Cs3Zr7BCl20 in R-3c, (01-12) surface, ending in Cl over Cl and, on the other side, ending in 2 Cl over Zr by r2SCAN+rVV10 => average surface formation energy 0.23 J/m^2, surface LUMO depth below the bulk conduction band minimum 0.21 eV, mean surface stress (fxx + fyy)/2 (tension positive) 0.2 N/m
V6SiSb in Pm-3, (110) surface, ending in SiSb over V and, on the other side, ending in V over V and 2 V by r2SCAN meta-GGA => average surface formation energy 2.45 J/m^2, mean surface stress (fxx + fyy)/2 (tension positive) 3.3 N/m
Ca₂In₂Mg₂N in I4₁/amd, No. 141, (001) slab, Mg termination above In and, on the other side, Ca₂N termination above Mg by r2SCAN meta-GGA => average surface formation energy 1.00 J/m^2, mean surface stress (fxx + fyy)/2 (tension positive) 1.2 N/m
B₆Gd₂Ru in Pbam, No. 55, (010) slab, B termination above GdB and, on the other side, B termination above B by r2SCAN meta-GGA => average surface formation energy 2.61 J/m^2, mean surface stress (fxx + fyy)/2 (tension positive) 1.8 N/m
Ag₂CdSe₂SnTe₂ in Fmm2, No. 42, (111) slab, half a plane of Cd termination above Se and, on the other side, half a plane of Cd termination above Te by r2SCAN+rVV10 => average surface formation energy 0.44 J/m^2, mean surface stress (fxx + fyy)/2 (tension positive) -0.1 N/m
B₆C₃Nb₇ in Cmmm, No. 65, (001) slab, Nb₂B₆C termination above Nb₅C₂ and, on the other side, Nb₅C₂ termination above Nb₂B₆C by r2SCAN meta-GGA => average surface formation energy 3.49 J/m^2, mean surface stress (fxx + fyy)/2 (tension positive) 1.5 N/m
CFeGaY₂ in P4/mmm, No. 123, (100) slab, YGa termination above YFeC and, on the other side, YFeC termination above YGa by r2SCAN meta-GGA => average surface formation energy 1.28 J/m^2, mean surface stress (fxx + fyy)/2 (tension positive) 1.9 N/m
Ge₂PdSnSr in I4mm, No. 107, (101) slab, half a plane of Sr termination above Ge by r2SCAN meta-GGA => average surface formation energy 0.83 J/m^2, mean surface stress (fxx + fyy)/2 (tension positive) 1.0 N/m